Calculated properties

HfTa2N (P4/nmm)
functional: GGA-PBEsol
volume: 14.8 Å³/atom